Calculated properties

| Formula | Symmetry | Case | Functional | Remark | Result |
|---|---|---|---|---|---|
| LaPbLiSe$_{3}$ | P2$_{1}$/m, monoclinic | - | r²SCAN+rVV10 | - | ΔE$_{hull}$ 60 meV per atom; cohesive energy E$_{c}$ 4.34 eV per atom; calculated density 6.02 g cm⁻³; spin-orbit-corrected formation energy per atom -1.462 eV per atom |
| HgRb$_{4}$F$_{7}$ | C2/m, monoclinic | - | DFT (r2SCAN) | - | electron mass parallel to the a-axis 18 m0 |
| GaP$_{3}$N$_{6}$ | P1, triclinic | - | DFT (r2SCAN) | - | average sound velocity v$_{m}$ 5.93 km/s; max. P-wave velocity V$_{P}$ over all directions 10.19 km/s; minimum sound velocity over all directions 4.27 km/s; longitudinal acoustic impedance of the polycrystalline aggregate 32.8 MRayl; Cahill's glass limit of the phonon thermal conductivity at 300 K 1.54 W/(m K) |
| ordered Sc$_{0.6}$In$_{0.4}$N | I4/mmm, tetragonal | - | PET-OMAD-S (machine-learned potential) | without LO-TO splitting | highest-frequency Γ mode without LO–TO splitting 605 1/cm |
| W$_{3}$MgK$_{4}$O$_{12}$ | P$\bar{1}$, triclinic | - | DFT (r2SCAN) | - | effective mass of holes at an angle of 13° to [10$\bar{1}$] 35 m0; m$_{h}$* (20° from b) 36 m0 |
| NbV$_{3}$Hf$_{2}$N$_{6}$ | P$\bar{6}$m2, hexagonal | - | PET-OMAD-S (machine-learned potential) | - | lowest ω$_{opt}$(Γ) (< 0 if imaginary) 66.84 1/cm |
| InMn$_{2}$Tl$_{2}$S$_{6}$ | C2/m, monoclinic | - | DFT (r2SCAN) | - | net magnetization 0.64 μB per atom |
| Al$_{3}$ZnY$_{3}$Ge$_{2}$ | P$\bar{6}$2m, hexagonal | - | DFT (r2SCAN) | - | worst-axis ρ$_{0λ}$ 29.8 ×10⁻¹⁶ Ω m² |
| C12H8AgN3O5 | P-1 | - | r²SCAN+rVV10 | - | ΔE$_{hull}$ 387 meV per atom; cohesive energy E$_{c}$ 5.09 eV per atom; calculated density 2.29 g cm⁻³ |
| Rb$_{6}$OSI$_{2}$ | Fm$\bar{3}$m, cubic | - | r²SCAN+rVV10 | - | electric field gradient V$_{zz}$ at Rb -18.1 ×10²¹ V/m²; quadrupole asymmetry parameter for rubidium 0.00; abs(C$_{Q}$) for Rb 58.5 MHz; highest-frequency Rb NQR line 29.2 MHz; electric field gradient V$_{zz}$ at O 0.00 ×10²¹ V/m²; electric field gradient V$_{zz}$ at S 0.00 ×10²¹ V/m² |
| double perovskite MoNiBa$_{2}$O$_{6}$ | Fm$\bar{3}$m, cubic | neutral missing nickel atom (v$_\text{Ni}$), under nickel-rich conditions | r²SCAN+U | - | defect formation enthalpy ΔH$_{f}$ 4.40 eV |
| U$_{2}$AcCs$_{3}$S$_{9}$ | P$\bar{3}$m1, trigonal | - | r²SCAN+rVV10 | - | cell volume per atom 30.5 Å³ per atom |